| formula | space group | theory | remark | magnetic moment per formula unit [μB] |
|---|---|---|---|---|
| AsSe₂ | C2 | r2SCAN+D4 | - | 0.00 |
| Mn2Au3Sb3 | F-43m | r2SCAN+rVV10 | the magnetic order is undecided | 9.66 |